GeSc2Te4 (I-4m2); DFT (LDA); volume of the conventional unit cell (Z = 2): 381.8 Å³